Calculated properties

| Compound | Space group | Case | experiment | Functional | Remark | Result |
|---|---|---|---|---|---|---|
| tetragonal Mn₂CoPd | P4/mmm, #123 | - | - | r²SCAN | metallic, and in good metals electrons carry most of the heat | B/G 1.89; longitudinal sound velocity 5.59 km/s; transverse sound velocity 3.11 km/s; average sound velocity 3.47 km/s; Debye temperature 435 K; minimum lattice thermal conductivity κ_min 1.2 W/(m K) |
| V0.25Cr0.75O2 | Pmma | random alloy | - | r2SCAN+U | The cell didn't keep the structure that is given, since the atoms of one kind of site moved 0.10 Å together, so its values are those of a distorted form | E_mix -21.7 meV per atom; interaction parameter Ω -0.347 eV per shared site; total spin moment per atom 0.58 Bohr magnetons per atom; density 4.81 g/cc; departure of the cell volume from Vegard's law (positive if larger) 0.6 % |
| monoclinic Nb₂S₃ | C2/m, #12 | - | - | r²SCAN | - | unscreened plasma frequency 1.85 eV; rms electron group velocity at EF 2.67 ×10⁵ m/s; bulk resistivity × electron mean free path 43.8 ×10⁻¹⁶ Ω m²; ωp,min 1.17 eV; maximum plasma frequency 2.20 eV; resistivity × MFP along the best axis 32.3 ×10⁻¹⁶ Ω m² |
| monoclinic InSbSe | Cm, #8 | for T = 600 K | - | r2SCAN+rVV10 | - | lattice thermal conductivity along the a axis 1.1 W/(m K); κL along b 2.2 W/(m K); lattice thermal conductivity along the c axis 0.71 W/(m K) |
| monoclinic Ag₃CuIn₂ | Pm, #6 | [001]–[010] shear strain: +2.25% | - | PBEsol | - | calculated band gap Eg 0.0 eV |
| monoclinic Na₂InNiF₈ | P2/m, #10 | - | - | rev-vdW-DF2 | - | mean Na-site bond distance (CN = 6) 2.264 Å |
| GdNiP2 | P4/nmm | - | - | PBEsol | - | ΔEf -1.1 eV atom⁻¹ |
| Fe₀.₈₂Nb₀.₁₈ amorphous alloy | - | - | - | r²SCAN | a learned potential made the glass | harmonic phonon specific heat at 500 K 0.388 J g⁻¹ K⁻¹; harmonic phonon specific heat at 600 K 0.391 J g⁻¹ K⁻¹ |
| tetragonal LaCu₂AlSn | P4/nmm, #129 | - | - | r²SCAN | - | DOS at the Fermi level (SOC included) 0.40 per eV per atom |
| NiCo2S4 | Fd-3m | - | - | r²SCAN | - | per-axis rms displacement of Ni atoms from equilibrium at 298 K 0.071 Å; per-axis rms displacement of Co atoms from equilibrium at 298 K 0.068 Å; per-axis rms displacement of S atoms from equilibrium at 298 K 0.070 Å |
| NbP(001)/LiZn(100) interface | - | - | - | r2SCAN+rVV10 | - | shortest interatomic distance across the interface 2.48 Å |
| BiFeO₃(112̄0)/SiGe(110) interface | - | - | - | r2SCAN+rVV10 | - | work of separation per unit area 2.63 J m⁻²; shortest interatomic distance across the interface 1.66 Å; dipole-induced potential shift at the interface -0.54 eV |
| monoclinic SnSi₂Ge₃ | Cm, #8 | - | - | HSE06 | - | calculated smallest valence-to-conduction band gap at the same k-point 1.184 eV; directionally averaged hole effective mass (harmonic mean) 0.131 m_e |
| wadeite-type potassium tetrasilicate | - | - | - | r²SCAN | - | compression modulus 101 GPa |
| C9H4ClErN2O8 | P-1 | - | - | r2SCAN+rVV10 shifted to the HSE06 gap | - | static refractive index n(0) 1.83; ε_inf 3.33; 589 nm refractive index 1.89; Δn (long-wavelength limit) 0.425; birefringence (λ = 589 nm) 0.515; Abbe number Vd 16 |
| TlSe-type InGaSe₂ | I4/mcm, #140 | +2.4% strain applied along the [110] axis | - | LDA | - | E_strain 1.779 meV per atom; axial stress under uniaxial loading (tensile positive) 0.965 GPa |
| monoclinic LaAlGeO₅ | C2/c, #15 | - | - | r²SCAN | elastically unstable | stiffness matrix element C46 26.1 GPa |
| orthorhombic Ca₂ZnSb₂ | Ibam, #72 | for T = 600 K | - | r2SCAN+rVV10 | - | size of cubic forces relative to harmonic forces in per cent for classical thermal motion 30; percentage contribution of four-phonon processes to the scattering of heat-carrying phonons 13; Wigner coherence term as a percentage of total κL 16 |
| trigonal La₃MgAl₂O₉ | P3̄m1, #164 | - | - | r²SCAN | - | 400–700 nm absorption cross section per volume of a sphere in water in the small-particle limit 0.98 μm²/μm³; 700–1350 nm absorption cross section per volume of a sphere in water in the small-particle limit 12 μm²/μm³ |
| rhombohedral K₃RbZnAs₂ | R3m, #160 | - | - | SevenNet-0 (machine-learned potential) | - | isotropic shear modulus μ (Hill approximation) 6.42 GPa; Young's modulus E in the Hill approximation 16.65 GPa; elastic stiffness c11 23.73 GPa; elastic stiffness c12 10.20 GPa; elastic stiffness c13 7.24 GPa; elastic stiffness c33 26.82 GPa |
| Cs2SnCl2At2 | I4/mmm | (100) surface, 8.3 Å film | - | TM | doubtful: it includes the strain energy of another functional's geometry | γ_surf 0.2 J m⁻² |
| monoclinic LaAgGa | C2/m, #12 | - | - | r²SCAN | - | unscreened Drude plasma energy 3.39 eV; minimum unscreened ħω_p over polarizations 2.71 eV; position of the lowest plasmon resonance 11.87 eV; quasi-static Q_LSPR (−ε1/ε2) at 633 nm 0.09; αs (opaque sample) 45 %; T_lum (film thickness 10 nm) 27 % |
| cubic CdZn₇Se₈ | F4̄3m, #216 | cadmium 3d core state, reference: cadmium, in space group 194 | - | r²SCAN | - | EB referred to the valence-band maximum (VBM) 404.20 eV; core-level shift -1.00 eV; initial-state contribution to the core-level shift -1.96 eV; core-hole screening contribution to the binding energy shift 0.97 eV |
| orthorhombic MgCdTe₂ | Pmn2₁, #31 | for T = 300 K | - | r2SCAN+rVV10 | - | lattice component of thermal conductivity (κl) 4.2 W/(m K); lattice thermal conductivity without isotope scattering 4.3 W/(m K); κph with boundary scattering for 100 nm grains 2.2 W/(m K); lattice thermal diffusivity αL 3.6 mm²/s; CV per unit volume 1.17 MJ/(m³ K); heat-capacity-weighted anharmonic phonon linewidth as a percentage of frequency 1.5 |
| rhombohedral La₂Rh₃Ge | R3̄m, #166 | (0001) biaxial strain, ε = -3% | - | PBEsol | - | density of states within about 0.2 eV of the Fermi energy 0.572 states/eV per atom; E_strain 23.95 meV per atom; direction-averaged in-plane stress σip (positive for tension) -7.195 GPa |
| Ti4InC2As | P-6m2 | - | - | r²SCAN | - | avg. Bader charge (Ti) 1.54 e; avg. Bader charge (In) -0.83 e; avg. Bader charge (C) -2.08 e; avg. Bader charge (As) -1.17 e |
| cubic Ba₂ZrTiO₆ | Fm3̄m, #225 | Eu dopant on a Ba site (EuBa) | - | r2SCAN with HSE06 band edges | - | E(+/0) - E_VBM 2.06 eV; donor ionization energy (+/0) 1.81 eV |
| trigonal La₃Ga₅TaO₁₄ | P321, #150 | - | - | r²SCAN | - | 450 nm reflectance 10 %; 550 nm reflectance 8 %; 633 nm reflectance 7 %; 650 nm reflectance 8 % |
| orthorhombic La₃SiO₂N₃ | Fmm2, #42 | - | - | r²SCAN | - | calculated band gap Eg 1.8 eV |
| monoclinic MnSb₄Se₇ | C2/m, #12 | moments aligned in the same direction | - | LDA | - | net spin moment 0.4 Bohr magnetons per atom |
| rhombohedral ZnGeSe₂ | R3m, #160 | - | - | r2SCAN+rVV10 | - | calculated single-layer band gap 0.00 eV |
| ottemannite Sn2S3 | Pnma | - | density 4.87 g/cm³ (ottemannite, synthetic) | r2SCAN+rVV10 | - | density 4.66 g/cc; decomposition energy ΔEd (compound minus competing phases) -2 meV per atom; atomisation energy per atom 3.73 eV atom⁻¹ |